Formula & Space group & Case & Theory & Remark & Result \\
\hline
La15Ni8O32 & Cm & - & r²SCAN & - & E_form -2.89 eV/atom \\
ordered HgTe0.25S0.75 & Pmn21 & - & r²SCAN+rVV10 & - & zz component of the Te electric-field-gradient tensor in its principal axis system 3.11 ×10²¹ V/m²; asymmetry parameter η of the Te EFG tensor 0.54 \\
Fe5Co6Al & Immm & (001) surface, slab thickness = 6.0 Å & HSE & - & average DOS within approximately ±0.2 eV of the Fermi level 0.109 states/eV per atom; spin polarisation near the Fermi level 76.24 %; maximum site-projected spin moment 3.318 μB \\
PtAg4 & R-3m & Cd substituting for Ag (next to 12 Ag), 1 in 28 & LDA & doubtful: it includes the strain energy of another functional's geometry & ΔE_sub -0.27 eV \\
Fe2Pt3 & Fdd2 & (100) surface, slab thickness = 9.2 Å & r²SCAN & - & work function Φ 5.22 eV \\
LaReCdH6 & F-43m & - & r²SCAN + SOC & - & SOC-induced valence-band spin splitting 420 meV; energy separation of the spin-split conduction bands 0.00 meV \\
Ca4TiN4 & P-1 & v_N, Wyckoff site 2i, x = 0.03, y = 0.29, z = 0.89 & r²SCAN with HSE06 band edges & further charges may be stable & spectral width of the emission at T = 300 K (e⁻ capture, initial q = +3) 0.39 eV \\
Mg2ZnS3 & Cc & Zn_S, 4a site (0.38, 0.08, 0.13), most favorable growth conditions for the defect & r²SCAN with HSE06 band edges & further charges may be stable & formation energy (EF = Eg/2) 2.94 eV \\